Computed values

With Boltzmann equation in r2SCAN, we obtain for CoSb3 skutterudite a mean width of the phonons, as a share of their frequency, at 300 K by the Boltzmann equation in r2SCAN of 0.35 %. With Boltzmann equation in r2SCAN, we obtain for K2ZnGeS4 in #15 (temperature: 300) a mean width of the phonons, as a share of their frequency, at 300 K by the Boltzmann equation in r2SCAN of 9.90 %.